First-principles data

HSE06+D3 gives scheelite-type calcium molybdenum oxide (remark: the highest of several in any direction) a zone-center LO phonon frequency of 954 cm^-1. MS2 predicts that rock-salt indium(II) telluride (remark: the same as its TO mode, since it is a metal in this method) has a zone-center LO phonon frequency of 91.6 cm^-1. GGA-PBE predicts that orthorhombic PdSe2 (Pbca) (remark: the highest of several in any direction) has a zone-center LO phonon frequency of 246 cm^-1.